Computed values

Compound & Symmetry & Case & Functional & Result \\
\hline
Ir$_{2}$SrTiZr & I$\bar{4}$m2, #119 & - & r²SCAN & absorption of a small sphere in water (400 to 700 nm) 14 μm²/μm³; absorption of a small sphere in water (700 to 1350 nm) 6.9 μm²/μm³ \\
BiO$_{4}$Sc & Cmmm, #65 & at 600 K & r²SCAN & lattice thermal conductivity (a) 9.3 W/(m K); lattice thermal conductivity (b) 7.0 W/(m K); lattice thermal conductivity (c) 14 W/(m K) \\
NaFeGaH6 & P312 & - & r²SCAN with spin–orbit coupling & valence spin splitting 72 meV; conduction spin splitting 25 meV \\
La3Y3InGa2Ge3 & C2 & +3% biaxial strain in the (001) plane & HSE & theoretical band gap 0.00 eV \\
AgIrPd$_{2}$ & P4/mmm, #123 & - & r²SCAN & volume 15.3 Å³ per atom \\
HfS$_{6}$SnZr & Cm, #8 & +2% biaxial strain in the (001) plane & PET-MAD-S 1.6+D3(BJ) (machine-learned potential) & lowest optical phonon at the zone centre (negative if imaginary) 50.55 cm⁻¹ \\
Al$_{3}$La$_{2}$RhSi$_{2}$Y & Amm2, #38 & (011) surface, a half layer of Al termination above LaRhAl and, on the other side, a half layer of Al termination above Si and La & r²SCAN & mean surface energy 1.19 J/m²; mean tensile surface stress averaged over directions 1.7 N/m \\
Mg$_{8}$SiSn$_{2}$ & C2/m, #12 & - & r²SCAN & elastic constant (C44) 23.6 GPa; elastic constant (C55) 15.8 GPa; elastic constant (C66) 22.5 GPa; elastic constant (C15) -11.4 GPa; elastic constant (C25) 0.8 GPa; elastic constant (C35) 0.0 GPa \\
Pt$_{4}$S$_{5}$Se$_{5}$Zr & Cm, #8 & - & SevenNet-l3i5+D3(BJ) (machine-learned potential) & energy of formation -0.62 eV per atom \\
caesium bromide & P6$_{3}$/mmc, #194 & (10$\bar{1}$0) surface, 12.9 Å film & HSE & surface electron affinity 0.69 eV \\
Ir$_{3}$Ru$_{5}$ & Pmm2, #25 & - & r²SCAN & wavelength (dip in reflectance) 690 nm; reflectance (dip in reflectance) 65 % \\
CuGeP14 & P-1 & - & r²SCAN & density 2.62 g/cm³; cohesive energy 3.48 eV/atom \\
PRuSe & P2$_{1}$/c, #14 & (001) surface, P termination above Se, from the bulk band edges & r²SCAN & surface ionization energy 5.29 eV \\
PSSb$_{2}$Sr$_{6}$ & P2$_{1}$/c, #14 & - & r²SCAN+rVV10 & nearest neighbours (Sr–P) 2.92 Å; nearest neighbours (Sr–S) 2.94 Å; nearest neighbours (Sr–Sb) 3.31 Å \\
BiLaTeY & R3m, #160 & - & r²SCAN+rVV10 & resistivity times mean free path along worst axis 23.7 ×10⁻¹⁶ Ω m² \\
Ba$_{2}$In$_{2}$Sr & P$\bar{3}$m1, #164 & - & r²SCAN & theoretical band gap 0.00 eV \\